Computed values

When antifluorite Mg2Ge (Fm-3m) is calculated with PET-OMat-S (machine-learned potential), the unit cell volume (12 atoms) is 263.5 Å³ and the volume per atom is 21.96 Å³.

When rhombohedral YInSSe (R3m) is calculated with GGA-PBEsol, the cell volume V (hexagonal axes, Z = 3) is 312.9 Å³.

When monazite-type SrCrO4 is calculated with optB88-vdW, the unit cell volume (24 atoms) is 346.1 Å³.

When Sb2O3 (P63mc) is calculated with GGA-PBEsol, the cell volume (Z = 4) is 270.3 Å³.

When triclinic rubidium thallium lutetium fluoride (Rb2TlLuF6) (P1) is calculated with HSE, the unit cell volume is 425.0 Å³ and the number of formula units Z is 2.

We ran PET-OMat-S (machine-learned potential) on cubic Ho-Pt-Bi compound HoPtBi (F-43m) (remark: not the ground state) and found that its unit-cell volume is 303.8 Å³ and its number of atoms in the cell is 12.

When cubic perovskite BaTiO3 is calculated with GGA-PBEsol, the unit cell volume is 62.55 Å³ and the number of formula units Z is 1.

When trigonal Al4AsSb3 (P3m1) is calculated with PET-OMat-S (machine-learned potential), the cell volume (8 atoms) is 228.1 Å³.

We ran rVV10 on trigonal Si4C3Ge (P3m1) and found that its conventional cell volume is 110.5 Å³ and its number of atoms in the cell is 8.

We ran r2SCAN+rVV10 on cubic Mo-Zn compound Mo3Zn (Pm-3n) and found that its cell volume V (Z = 2) is 119.4 Å³.

When orthorhombic magnesium titanium tin oxide (MgTiSnO5) (Cmc21) is calculated with DFT-LDA, the cell volume V (32 atoms) is 381.2 Å³.

We ran HSE on Ta5Ru (C2/m) and found that its volume of the unit cell (Z = 2) is 205.4 Å³ and its volume per atom is 17.12 Å³.